Simulation summary

r2SCAN predicts that monoclinic N$_8$Si$_5$Sn (Pm) has a volume of the conventional unit cell of 158.2 Å³ and a number of formula units Z of 1.

PBE gives TiBiSc2O6 (R32) a volume of the conventional unit cell (hexagonal axes) of 386.8 Å³ and a number of atoms in the cell of 30.

PBEsol predicts that cubic O$_8$PbZr$_3$ (P$\bar{4}$3m) has a volume of the conventional unit cell (12 atoms) of 136.9 Å³.

r2SCAN gives orthorhombic BaBi$_4$Ca$_4$S$_2$Sr$_3$ (Amm2) a volume of the conventional unit cell of 972.7 Å³ and a number of atoms in the cell of 28.